Simulation summary

compound & space group & functional & remark & result \\
\hline
Zr4RhC2 & Cmcm & r²SCAN & - & unit cell volume 454.2 Å³; number of formula units Z 4 \\
CaCo2Ga3 & P6/mmm & r²SCAN & - & unit cell volume (Z = 1) 95.64 Å³ \\
TiNbNi2Zn2 & P-3m1 & HSE & - & unit cell volume 80.79 Å³; number of atoms in the cell 6 \\
MoB & Pnma & r²SCAN & - & unit cell volume (Z = 4) 83.04 Å³; volume per atom 10.38 Å³ \\
CaLuS2 & P4/mmm & PET-OMAD-S (machine-learned potential) & - & unit cell volume (4 atoms) 81.01 Å³; volume per atom 20.25 Å³ \\
Ga4NP2As & Pmm2 & HSE & - & unit cell volume 146.7 Å³; number of atoms in the cell 8 \\
cubic barium bismuthate & Fm-3m & GGA-PBEsol & - & unit cell volume 665.1 Å³; number of formula units Z 8 \\
CoAuSi2As2 & R3m & SevenNet-l3i5 (machine-learned potential) & doubtful: it relaxed to a cell whose proportions differ from the given one's by over 8% & unit cell volume (hexagonal axes, Z = 3) 295.1 Å³; volume per atom 16.39 Å³ \\
EuMnCl4 & Cmcm & GGA-PBE & - & unit cell volume (24 atoms) 752.4 Å³ \\
TiTaRe2 & Pmmm & GGA-PBEsol & - & unit cell volume (Z = 1) 61.27 Å³; volume per atom 15.32 Å³ \\
Fe3Pd2Ni2 & P-1 & MACE-MPA-0 (machine-learned potential) & - & unit cell volume 90.40 Å³; number of atoms in the cell 7 \\
CsNaHgS2 & I-4m2 & PET-OMat-S (machine-learned potential) & - & unit cell volume 292.4 Å³; number of atoms in the cell 10 \\
CsRbS & R-3m & r²SCAN & - & unit cell volume (hexagonal axes) 761.9 Å³; number of formula units Z 6 \\
CaYHf2N4 & Imma & r²SCAN & - & unit cell volume 410.6 Å³; number of formula units Z 4 \\
Ga2GeSe & I-42d & HSEsol+SOC & - & unit cell volume 371.9 Å³; number of atoms in the cell 16 \\
C13H12Cl2N2OZn & P-1 & rVV10 & doubtful: the cell isn't fully relaxed & unit cell volume (Z = 2) 690.5 Å³; volume per atom 11.14 Å³ \\
Ag2Se3 & R-3m & optPBE-vdW & - & unit cell volume (hexagonal axes, 15 atoms) 325.2 Å³ \\
Hf2Mn3Fe & P63/mmc & PET-OMat-S (machine-learned potential) & - & unit cell volume (Z = 2) 166.2 Å³ \\
Sn3Si2 & I41/amd & optB88-vdW & - & unit cell volume 594.6 Å³; number of formula units Z 4 \\
Fe6Co5Ni & Immm & r²SCAN & - & unit cell volume (Z = 2) 274.6 Å³; volume per atom 11.44 Å³ \\
Ga3N2Sb & I-4m2 & GGA-PBEsol & - & unit cell volume 194.4 Å³; number of atoms in the cell 12 \\
Na7Al3O8 & P-1 & r²SCAN+rVV10 & - & unit cell volume (Z = 2) 452.9 Å³; volume per atom 12.58 Å³ \\
Be2Br3Cl & Cm & PET-OMAD-S+D3(BJ) (machine-learned potential) & - & unit cell volume (12 atoms) 283.4 Å³ \\
KScO2 & R-3m & MACE-MPA-0 (machine-learned potential) & - & unit cell volume (hexagonal axes) 169.8 Å³; number of atoms in the cell 12; volume per atom 14.15 Å³ \\
GaB2N2P & Amm2 & r²SCAN+rVV10 & - & unit cell volume (Z = 4) 313.2 Å³; volume per atom 13.05 Å³ \\
Zr2CoCuSn2 & P3m1 & GGA-PBEsol & - & unit cell volume (6 atoms) 108.9 Å³; volume per atom 18.14 Å³ \\
Co2BPSe6 & P-1 & r²SCAN+rVV10 & - & unit cell volume (Z = 2) 378.6 Å³; volume per atom 18.93 Å³ \\
Sc2InN3 & P4/mmm & r²SCAN & - & unit cell volume 141.9 Å³; number of formula units Z 2; volume per atom 11.82 Å³ \\
Fe4VSe5 & C2/m & r²SCAN+rVV10 & - & unit cell volume (20 atoms) 415.0 Å³ \\
Ga2Al5Te10 & R3 & r²SCAN+rVV10 & - & unit cell volume (hexagonal axes, Z = 6) 3258 Å³ \\
Hf2NbGa2 & P4/mbm & r²SCAN & - & unit cell volume (Z = 2) 183.4 Å³; volume per atom 18.34 Å³ \\
WCuAl4 & P4/mmm & r²SCAN & - & unit cell volume 102.2 Å³; number of formula units Z 1; volume per atom 17.04 Å³ \\